Simulation summary

- YFeSi₃ (yttrium iron silicide) in I4mm, #107: r2SCAN distance to the convex hull 51 meV per atom, cohesive energy (E_coh) 5.04 eV per atom, density of states at the Fermi level 0.38 per eV per atom, unrenormalised electronic heat capacity coefficient 4.45 mJ/(mol K²), D_calc 4.86 g/cc
- Y₄RhTe₃ (yttrium rhodium telluride) in P2/c, #13: r2SCAN+rVV10 distance to the convex hull 24 meV per atom, cohesive energy (E_coh) 5.24 eV per atom, density of states at the Fermi level 0.56 per eV per atom, unrenormalised electronic heat capacity coefficient 10.56 mJ/(mol K²), D_calc 6.17 g/cc, formation energy E_f calculated with spin–orbit coupling (SOC) -1.392 eV per atom
- AgTeSe₂ in P4/mmm, #123: r2SCAN+rVV10 distance to the convex hull 30 meV per atom, cohesive energy (E_coh) 2.81 eV per atom, density of states at the Fermi level 0.47 per eV per atom, unrenormalised electronic heat capacity coefficient 4.48 mJ/(mol K²), D_calc 6.97 g/cc, formation energy E_f calculated with spin–orbit coupling (SOC) -0.034 eV per atom
- YAlC (yttrium aluminum carbide) in Cmcm, #63: r2SCAN+rVV10 distance to the convex hull 4 meV per atom, cohesive energy (E_coh) 5.79 eV per atom, density of states at the Fermi level 0.12 per eV per atom, unrenormalised electronic heat capacity coefficient 0.87 mJ/(mol K²), D_calc 4.35 g/cc
- intermetallic Fe₄Rh in C2/m, #12: r2SCAN distance to the convex hull 54 meV per atom, cohesive energy (E_coh) 4.90 eV per atom, density of states at the Fermi level 0.42 per eV per atom, unrenormalised electronic heat capacity coefficient 4.95 mJ/(mol K²), D_calc 8.69 g/cc
- TiHg2Cd in P4/mmm: r2SCAN distance to the convex hull 60 meV per atom, cohesive energy (E_coh) 1.67 eV per atom, density of states at the Fermi level 0.53 per eV per atom, unrenormalised electronic heat capacity coefficient 5.04 mJ/(mol K²), D_calc 11.59 g/cc, formation energy E_f calculated with spin–orbit coupling (SOC) -0.052 eV per atom
- intermetallic Sc₂Co₃Sn in P6₃/mmc, #194: r2SCAN distance to the convex hull 41 meV per atom, cohesive energy (E_coh) 4.59 eV per atom, density of states at the Fermi level 0.54 per eV per atom, unrenormalised electronic heat capacity coefficient 7.62 mJ/(mol K²), D_calc 6.72 g/cc, formation energy E_f calculated with spin–orbit coupling (SOC) -0.340 eV per atom
- Ba2NiC2 in P-3m1: r2SCAN distance to the convex hull 0.0 meV per atom, cohesive energy (E_coh) 4.93 eV per atom, density of states at the Fermi level 0.46 per eV per atom, unrenormalised electronic heat capacity coefficient 5.40 mJ/(mol K²), D_calc 5.20 g/cc